Calculated properties

According to LDA, a neutral Se vacancy (site 2 of 8) in MgZnSe2 [Cm] (32-atom cell, from the pure elements) (remark: doubtful: it includes the strain energy of another functional's geometry) has a formation energy of 3.85 eV.

According to PBEsol, neutral Si on the Fe site (SiFe) in CaFeNiSi2 [I-4m2] (45-atom supercell, referenced to the pure elements) has a formation energy of 0.56 eV.

At the r2SCAN level, a neutral Al vacancy defect (VAl) (site 4 of 6) in Al11Co [P-3m1] (48-atom supercell, Co-rich conditions) (remark: doubtful) shows a formation energy of 0.62 eV.

According to r2SCAN, a neutral Co vacancy defect (VCo) in FeSi-type CoSi (Co-rich) has a formation energy of 1.21 eV.

At the r2SCAN level, neutral Fe on the Co site (FeCo) in Co2FeS4 [I41/amd] (28-atom supercell, referenced to the pure elements) shows a formation energy of 0.57 eV.

At the MACE-MPA-0 (machine-learned potential) level, a neutral Mg interstitial in Mg2RhBiO6 [R3] (40-atom cell, from the pure elements) shows a formation energy of -3.71 eV.

At the PBEsol level, a neutral Cs vacancy defect (VCs) in CsLuTe2 [R-3m] (28-atom supercell, referenced to the pure elements) (remark: doubtful) shows a formation energy of 2.20 eV.

At the r2SCAN level, neutral Sn on the In site (SnIn) (site 1 of 2) in In2Se4SnY [P2/m] (32-atom supercell, referenced to the pure elements) shows a formation energy of 0.07 eV.

According to SCAN+rVV10, a neutral Si vacancy (site 1 of 3) in Ca2RhPt3Si4 [P-4m2] (40-atom cell, from the pure elements) (remark: doubtful: it includes the strain energy of another functional's geometry) has a formation energy of 1.78 eV.

At the r2SCAN level, a neutral Ba vacancy defect (VBa) in BaGe2O5 [Cmce] (Ba-rich) shows a formation energy of 9.76 eV.

At the AM05 level, a neutral C interstitial in TiMo6Al [C2/m] (24-atom cell, from the pure elements) (remark: doubtful: it includes the strain energy of another functional's geometry) shows a formation energy of 0.25 eV.

At the PBEsol level, neutral Cu on the Sn site (CuSn) in CuPd2Sn [P4/mmm] (32-atom supercell, referenced to the pure elements) shows a formation energy of 0.71 eV.